Calculations on Na₄OI₂ (I4/mmm, tetragonal) with r2SCAN yield a vibrational free energy at 50 K of 28 meV per atom, a vibrational free energy at 100 K of 23 meV per atom, a vibrational free energy at 200 K of 0.0 meV per atom, a vibrational free energy at 298 K of -34 meV per atom, a vibrational free energy at 600 K of -182 meV per atom and a vibrational free energy at 1000 K of -436 meV per atom.
With r²SCAN+rVV10, we obtain for cubic HfO₂(111) grown on orthorhombic GeS(100) a work of separation per unit area of 0.37 J m⁻², a shortest nearest-neighbor distance across the interface of 2.95 angstrom and an interfacial dipole of 0.05 eV.
Calculations on a ferroelectric orthorhombic HfO₂(100)/rhombohedral SbI₃(10-11) heterostructure with r²SCAN+rVV10 with HSE06 band edges yield a valence band offset of HfO₂ with respect to SbI₃ of -2.65 eV and a conduction band offset of HfO₂ with respect to SbI₃ of 1.20 eV.
With HSE06 + SOC, we obtain for electrons in C4H10CuIN2 (C2/m) a thermopower S with 1e+18 carriers/cm³ at 900 K of -599 μV/K, a thermopower S with 1e+19 carriers/cm³ at 900 K of -402 μV/K, a thermopower S with 1e+20 carriers/cm³ at 900 K of -213 μV/K and a thermopower S with 1e+21 carriers/cm³ at 900 K of -80 μV/K.